Crystal  Space group  Case  Functional  Remark  Result
MnCu2Au6  C2/m  -  r2SCAN  -  partial DOS of Mn 3d states at EF per eV and Mn atom 0.28; partial DOS of Cu 3d states at EF per eV and Cu atom 0.10; partial DOS of Au 5d states at EF per eV and Au atom 0.075
PtCo₂Sc₄  R3̄m  -  r2SCAN  -  average partial charge on scandium by Bader partitioning 1.41 e; average partial charge on cobalt by Bader partitioning -1.77 e; average partial charge on platinum by Bader partitioning -2.10 e
Sn₂Ag₂Ca₂Sr  R3̄m  -  r2SCAN  -  average partial charge on strontium by Bader partitioning 1.43 e; average partial charge on calcium by Bader partitioning 1.31 e; average partial charge on silver by Bader partitioning -0.70 e; average partial charge on tin by Bader partitioning -1.33 e
Pd₂Sr₃As₄  C2/m  -  r2SCAN  -  average interband ε₂ between 800 and 2500 nm 5.2
Mn₂NiTl₂O₆  R3̄  -  r2SCAN+U+rVV10  -  principal EFG component Vzz at the Mn site 1.15 ×10²¹ V/m²; electric field gradient asymmetry η at the manganese nucleus 0.00; abs(CQ) for Mn 9.14 MHz; highest pure quadrupole resonance frequency of manganese 2.74 MHz; principal EFG component Vzz at the O site -4.61 ×10²¹ V/m²; electric field gradient asymmetry η at the oxygen nucleus 0.03
Bi₂Au₂Ba  I4/mmm  -  r2SCAN+rVV10  -  plasma energy along the a direction 6.68 eV; ωp (E ∥ b) 6.68 eV; intraband plasma frequency for c-axis polarisation 2.00 eV; ħω_p (largest principal component) 6.68 eV
Au₂Sr₅O₈  I4/mmm  -  r2SCAN  -  me* 0.60 m_0
VTa₂Mg₂O₈  C2/c  -  r2SCAN+U  -  hole mass along the b-axis 5.5 m_0; hole eff. mass (c direction) 29 m_0
crystalline CuOs on amorphous Al2O3 with 7 O/nm² between them  -  -  r2SCAN  a learned potential made the glass  metal work function after separation from the dielectric 5.931 eV; work per unit area to separate the interface without relaxation 1.916 J/m²
La2O2(SO4)  C2/c  at 600 K  r2SCAN  -  Λ_median of heat-carrying phonons 5.8 nm; median group speed of heat-conducting phonon modes 2.5 km/s; median τph (heat carriers) 2.6 ps
UPa₆N₁₂  R3̄  -  HSE06  -  calculated Eg 2.77 eV
AgCaF₃  Cmmm  -  r2SCAN  -  me* 0.67 m_0
Cr₃AlZn₂Se₈  R3̄m  -  r2SCAN and PBEsol+U  -  optical permittivity ε_opt 10.9; ionic dielectric constant 3.04; RI 3.30; optical anisotropy Δn 0.064; sub-bandgap reflectance 0.286; αe 53.7 Å³ per formula unit
C₁₁H₇N₅  Cc  -  r2SCAN+rVV10  -  ΔHf 0.11 eV atom⁻¹
Bi₄Eu₃Li₄  Immm  -  r2SCAN+rVV10  -  DOS-weighted average of E − EF over occupied Bi 6p states -2.13 eV
ZnAgRuV  F4̄3m  -  r2SCAN  -  ΔHf 0.09 eV atom⁻¹
BeBr2  Ibam  (120) surface, ending in Br over Be2Br2, from the bulk band edges  HSE06  -  surface electron affinity χ 1.26 eV
Fe2AsP3  Pm  -  r2SCAN shifted to the HSE06 gap  -  real part of the refractive index for E ∥ b at 589 nm 4.32; real part of the refractive index at 589 nm with the electric field 5° off the a axis 4.54; refractive index n for 589 nm light polarised almost normal to the a–b plane 4.88
Ir₃RhSb₄Se₄  R3  -  r2SCAN  -  ΔHf -0.57 eV atom⁻¹
BiAlCa₂O₆  I4/m  fixed Sr₂AlBiO₆ cell  PBEsol  -  calculated Eg 1.03 eV
Pd₉Ti₂Hf  P4/mmm  -  r2SCAN  -  partial DOS of Hf 5d states at EF per eV and Hf atom 0.14; partial DOS of Ti 3d states at EF per eV and Ti atom 1.17; partial DOS of Pd 4d states at EF per eV and Pd atom 0.058
La2Zr2O7  Fd-3m  -  HSEsol  -  optical permittivity ε_opt 4.23; frequency of the lowest Γ-point optical mode 57 cm-1; max. Gamma-point phonon frequency (incl. LO/TO splitting) 760 cm-1
ordered Hf₀.₅Zr₀.₅Ge₂  Amm2  -  r2SCAN  metallic, and in good metals electrons carry most of the heat  K/μ 1.54; vl 5.09 km/s; sound velocity vT (shear mode) 3.00 km/s; mean sound speed 3.33 km/s; ΘD 378 K; lower limit of lattice thermal conductivity 0.90 W m-1 K-1
ZnSmCsTe₃  Cmcm  -  r2SCAN+rVV10  -  occupied Te 5s band center relative to the valence band maximum -10.52 eV; Te 5p orbital occupancy per atom 4.8; occupied Te 5p band center relative to the valence band maximum -1.83 eV